DFT results

Task: estimate the PBE result for B2PN in Cm (remark: doubtful: it includes the strain energy of another functional's geometry).
Answer: energy of mixing from BN and BP in the P63mc structure 517.0 meV/atom

Task: estimate the PET-OMAD-S (machine-learned potential) result for B8PN7 in P3m1.
Answer: energy of mixing from BN and BP in the P63mc structure 297.9 meV/atom